Simulation summary

crystal	symmetry	functional	result
Al1 N2 O1 Ti4	#38	MACE-MPA-0 (machine-learned potential)	conventional cell volume (Z = 2) 181.1 Å³
Pd2 Pt3	#139	r²SCAN+SOC	conventional cell volume 151.2 Å³; number of formula units Z 2; volume per atom 15.12 Å³
Al1 La2 O4	#139	r2SCAN	conventional cell volume 178.5 Å³; number of atoms in the cell 14
Cr1 N2 Nb1	#123	MACE-MPA-0 (machine-learned potential)	conventional cell volume 40.11 Å³; number of atoms in the cell 4
Al1 C1 Ti2	#166	r2SCAN	conventional cell volume (hexagonal axes) 332.2 Å³; number of formula units Z 6
MgZn4Se5	I4/mmm	PET-OMat-S (machine-learned potential)	conventional cell volume 395.0 Å³; number of formula units Z 2; volume per atom 19.75 Å³
SrErInCl6	P-31c	r²SCAN+rVV10	conventional cell volume 572.4 Å³; number of formula units Z 2; volume per atom 31.80 Å³
Hf1 Nb1 Se8 Zr2	#25	PBEsol	conventional cell volume (12 atoms) 270.9 Å³
Ge1 Mg2 O6 Sn1	#146	MACE-MPA-0+D3(BJ) (machine-learned potential)	conventional cell volume (hexagonal axes, 30 atoms) 314.2 Å³; volume per atom 10.47 Å³
Co2 Pt1 Zr1	#123	r2SCAN	conventional cell volume (4 atoms) 57.04 Å³
Hf3ZrC3N	R3m	r2SCAN	conventional cell volume (hexagonal axes) 298.1 Å³; number of atoms in the cell 24; volume per atom 12.42 Å³
Mg2Sc7InTiTe14Se2	R3m	r2SCAN	conventional cell volume (hexagonal axes) 2513 Å³; number of formula units Z 3